Calculated properties

SnIn₆Cl₈ (R3̄)
functional: r2SCAN+rVV10
cell volume per atom: 31.2 Å³ per atom

rhombohedral Ni₃C, +2% uniaxial strain along [11-20], other dimensions held
functional: MACE-MPA-0 (machine-learned potential)
frequency of the lowest Γ-point optical mode (negative values denote imaginary frequencies): 114.5 cm-1

trigonal InSiTe₃(0001) on scheelite-type ZrGeO₄(112)
functional: r2SCAN+rVV10 with HSE06 band edges
Ev(InSiTe₃) - Ev(ZrGeO₄): 3.24 eV
Ec(InSiTe₃) - Ec(ZrGeO₄): -1.71 eV

Ga₃In₂Sb₅ (I4̄m2)
functional: r2SCANh
calculated energy gap: 0.59 eV
expt.: Ga0.6In0.4Sb (alloy, F-43m): band gap = 0.4 eV (polycrystal, 300 K, electrical and optical)

Fe3OsO7 (P-1)
functional: r2SCAN+U
shear modulus μ: 85 GPa
E: 223 GPa

BeHg₄Se₅ (I4̄), Li_{Hg}, in the growth that favours it most
functional: r2SCAN+rVV10 with HSE06 band edges
defect formation energy at mid-gap: 0.26 eV

BiS₂ (C2/m)
functional: r2SCAN+D3(BJ)
cell volume per atom: 26.7 Å³ per atom

Sn₃CuNi₄La₂ (P4̄m2)
functional: r2SCAN meta-GGA
total DOS at the Fermi energy calculated with SOC: 0.68 per eV per atom

Pd₂BaLiGe₂ (P3̄m1)
functional: r2SCAN meta-GGA
width of the hyperbolic region: 0.07 eV
interband ε2 averaged over 800–2500 nm: 19

VCeO₄F (C2/m)
functional: r2SCAN meta-GGA
Vzz(Ce): -8.09 ×10²¹ V/m²
asymmetry parameter η of the Ce EFG tensor: 0.74
Vzz(V): 4.58 ×10²¹ V/m²
asymmetry parameter η of the V EFG tensor: 0.46
modulus of the vanadium nuclear quadrupole coupling e²Qq/h: 5.76 MHz
frequency of the uppermost V NQR line: 1.21 MHz

InHf₂Sb₃ (P4̄m2)
functional: r2SCAN meta-GGA
cell volume per atom: 23.6 Å³ per atom

Hf₂CaBaO₆ (Imm2), on the lattice of SrCaHf2O6
functional: r2SCAN meta-GGA
frequency of the lowest Γ-point optical mode (negative values denote imaginary frequencies): -68.80 cm-1
ε∞ (isotropic average): 4.241
mean long-wavelength refractive index: 2.059

GaZn₂CuY₄ (R3̄m)
functional: r2SCAN meta-GGA
R(450 nm): 48 %
R(550 nm): 48 %
R(633 nm): 48 %
R(650 nm): 48 %

CrCaSi₄O₁₀ (P4/ncc), at 300 K
functional: r2SCAN+U
frequency ω at which the normalized cumulative κL of 100 nm grains reaches 50%: 121 cm-1

FeAg₂RbF₈ (P1̄)
functional: r2SCAN+U
cell volume per atom: 15.8 Å³ per atom

RuScNaH₆ (F4̄3m)
functional: SevenNet-0 (machine-learned potential)
remark: without LO-TO splitting
highest optical phonon frequency at Γ: 2144 cm-1